First-principles data

We ran r²SCAN on ZrEuSe₃ (space group Pnma) and found that its magnitude of CQ(Zr) is 15.8 MHz and its maximum zirconium nuclear quadrupole resonance (NQR) frequency is 4.61 MHz. When RbLiSO₃·2H₂O (space group Cm) is calculated with r²SCAN, the magnitude of CQ(Li) is 0.055 MHz, the maximum lithium nuclear quadrupole resonance (NQR) frequency is 0.028 MHz, the Vzz at the S nucleus is -19.9 ×10²¹ V/m², the quadrupole asymmetry parameter for sulfur is 0.01, the magnitude of CQ(S) is 33.4 MHz and the maximum sulfur nuclear quadrupole resonance (NQR) frequency is 16.7 MHz.